Computed values

Zn15Ga (P-6m2)
functional: r²SCAN
phonon energy ħω below which 50% of the resistivity ρ(77 K) arises: 6.0 meV

TiHfAg2O5 (I4/mmm)
functional: r²SCAN
volume: 13.3 Å³ per atom

I4/mcm W2B(211) on P21/c NdS2(100)
functional: r²SCAN+rVV10
shortest film–substrate distance: 2.44 angstrom
interface dipole barrier: 0.29 eV

zinc-blende indium phosphide
functional: HSE
G (polycrystalline average): 35.8 GPa
polycrystalline Young's modulus E: 91.6 GPa
isotropic Poisson's ratio: 0.280
elastic stiffness constant C11: 101 GPa
elastic stiffness constant C12: 53.8 GPa
elastic stiffness constant C13: 53.8 GPa
experiment: shear modulus = 33 GPa, Young's modulus = 95 GPa (polycrystal), Poisson's ratio = 0.36, C11 = 102.2 GPa (zinc blende, 300 K), C12 = 57.6 GPa (cubic ZnS structure)

AmCs4O6 (R-3c)
functional: r²SCAN
net spin moment: 0.09 μB/atom

MgSiN2(100) covered by Cu(001)
functional: r²SCAN+rVV10 with HSE06 band edges
electron injection barrier: 3.28 eV

CeNa6O5 (I4mm)
functional: r²SCAN
E above hull: 5 meV/atom
cohesive energy per atom: 4.06 eV per atom
density: 3.51 g/cm^3

Cu1.9In0.1O (Pn-3m), random alloy
functional: r²SCAN
remark: The cell didn't keep the structure that is given, since its atoms moved up to 1.3 Å from their sites, so its values are those of a distorted form
mixing enthalpy: 0.4 meV/atom
mixing enthalpy interaction parameter: 0.014 eV per shared site
density: 6.30 g/cm^3
volume expansion relative to Vegard's rule: -0.5 %

Co5B16 (201) surface (Pmma), no spin
functional: r²SCAN
work function: 4.92 eV

AgLaGeTe3 (P21/m), at 300 K
functional: r²SCAN+rVV10
lattice thermal conductivity along the a axis: 0.71 W/(m K)
lattice contribution to the b-axis thermal conductivity: 1.3 W/(m K)
c-axis lattice thermal conductivity: 0.82 W/(m K)

hexavanadium tridecaoxide (Fmmm)
functional: r²SCAN
CIELAB a* − b*: 19.5

alpha-quartz silica (P3221), C–vacancy complex (C_O–v_O)
functional: HSE
remark: C_O–v_O(-2) has rearranged away from the named sites; shallow levels aren't counted
lowest stable q: -2 e